| compound | space group | theory | result |
|---|---|---|---|
| PbLaO2Br | I4mm | PET-OMAD-S (machine-learned potential) | conventional cell volume 212.6 Å³; number of atoms in the cell 10; volume per atom 21.26 Å³ |
| Co3NiAs12 | R-3 | r²SCAN | conventional cell volume (hexagonal axes) 837.6 Å³; number of formula units Z 3 |
| tetragonal ReAlSn | I4mm | SCAN | conventional cell volume (Z = 2) 96.73 Å³ |
| orthorhombic ZrSiO4 | Pmma | rigid-ion Morse (force field) | conventional cell volume (12 atoms) 289.6 Å³; volume per atom 24.13 Å³ |
| hexagonal SrRh3Sn2 | P6mm | HSE06 | conventional cell volume (6 atoms) 121.5 Å³ |
| orthorhombic YC4 | Cmcm | r²SCAN | conventional cell volume (Z = 4) 238.8 Å³ |
| Sc4Pt2AuZn | R-3m | r²SCAN | conventional cell volume (hexagonal axes) 439.0 Å³; number of atoms in the cell 24 |
| rhombohedral V3Re4Si | R-3m | r²SCAN | conventional cell volume (hexagonal axes) 325.9 Å³; number of atoms in the cell 24 |
| Mg3SnSe4 | I-42m | r²SCAN | conventional cell volume (16 atoms) 463.4 Å³ |
| cubic La3Cu4In4 | I-43m | PET-OMat-S (machine-learned potential) | conventional cell volume 515.8 Å³; number of atoms in the cell 22 |
| Mg4STe3 | Amm2 | r2SCAN+rVV10 | conventional cell volume 484.7 Å³; number of formula units Z 2 |
| trigonal MgYPt2Al2 | P-3m1 | r2SCAN+rVV10 | conventional cell volume 108.2 Å³; number of formula units Z 1 |
| VMo2Si6 | Fmmm | PBE | conventional cell volume (Z = 4) 482.8 Å³ |
| orthorhombic Au2O3 | Fdd2 | PBEsol | conventional cell volume 524.6 Å³; number of atoms in the cell 40 |
| monoclinic Pt6TeSe7 | Cm | r2SCAN+rVV10 | conventional cell volume 572.7 Å³; number of formula units Z 2 |
| orthorhombic GaTaO4 | Immm | PBEsol | conventional cell volume 523.4 Å³; number of atoms in the cell 48; volume per atom 10.90 Å³ |
| rhombohedral KHF2 | R-3m | WC | conventional cell volume (hexagonal axes, 12 atoms) 202.5 Å³ |
| orthorhombic Cr2O3F | Imma | r2SCAN+U | conventional cell volume (24 atoms) 240.2 Å³ |
| Cu3ZnAl2 | Immm | r²SCAN | conventional cell volume 305.0 Å³; number of formula units Z 4 |
| hexagonal LaYRh6Al4 | P6/mmm | PET-OMat-S (machine-learned potential) | conventional cell volume 208.6 Å³; number of atoms in the cell 12 |
| Na3OCl | Pm-3m | r2SCAN+rVV10 | conventional cell volume (Z = 1) 87.80 Å³ |
| tetragonal Sc4Zr | I4/m | HSE06 | conventional cell volume 247.6 Å³; number of atoms in the cell 10 |
| monoclinic MgP4 | P21/c | r2SCAN+rVV10 | conventional cell volume (Z = 2) 195.2 Å³ |
| tetragonal Na2MgSnS4 | I-42m | PBEsol | conventional cell volume 339.1 Å³; number of atoms in the cell 16; volume per atom 21.19 Å³ |